Computed values

r²SCAN+rVV10 predicts that tetragonal Ag$_2$InGaTe$_4$ (silver indium gallium telluride) (space group I$\bar{4}$2m) has a centroid of the Ag-projected phonon DOS of 82 cm-1, a centroid of the In-projected phonon DOS of 111 cm-1, a centroid of the Ga-projected phonon DOS of 156 cm-1 and a centroid of the Te-projected phonon DOS of 110 cm-1.

DFT (r2SCAN) gives Zr2Pt2InSb (space group I-42d) a centroid of the Zr-projected phonon DOS of 180 cm-1, a centroid of the Pt-projected phonon DOS of 118 cm-1, a centroid of the In-projected phonon DOS of 141 cm-1 and a centroid of the Sb-projected phonon DOS of 146 cm-1.

r²SCAN+rVV10 gives orthorhombic Ba$_2$ZnSe$_3$ (barium zinc selenide) (space group Pnma) a centroid of the Ba-projected phonon DOS of 88 cm-1, a centroid of the Zn-projected phonon DOS of 135 cm-1 and a centroid of the Se-projected phonon DOS of 126 cm-1.

DFT (r2SCAN) gives Zn2PN3 (space group Cmc21) a centroid of the Zn-projected phonon DOS of 187 cm-1, a centroid of the P-projected phonon DOS of 556 cm-1 and a centroid of the N-projected phonon DOS of 624 cm-1.